Calculations on the tantalum vanadium iron antimonide TaVFe2Sb2 (Pm, No. 6) with r2SCAN shifted to the HSE06 gap yield a refractive index n at 32° from [100] (λ = 589 nm) of 5.70, a n_b(589 nm) of 5.79 and a refractive index n for 589 nm light polarised at 52° to the c axis of 5.90.
Calculations on Hf2ON2 (P1) with r2SCAN shifted to the HSE06 gap yield a refractive index n for 589 nm light polarised at 50° to the c axis of 2.55, a refractive index n at 42° from [100] (λ = 589 nm) of 2.57 and a refractive index at 589 nm in a direction 36° from the b axis of 2.59.
Experiment gives Bi2O3 (P21/c) a refractive index of 2.48 (at 580 nm) and a refractive index of 2.45 (at 589 nm). With r2SCAN shifted to the HSE06 gap, we obtain for beta-Bi2O3 an ordinary index n_o at 589 nm (E ⊥ c) of 2.46 and a refractive index along the c axis at 589 nm of 2.49.
Calculations on C12H24N10O8Zn (P-1, No. 2) with r2SCAN+rVV10 shifted to the HSE06 gap yield a refractive index at 589 nm in a direction 45° from the b axis of 1.50, a n(589 nm) nearly ⊥ ab of 1.79 and a refractive index n at 26° from [100] (λ = 589 nm) of 1.94.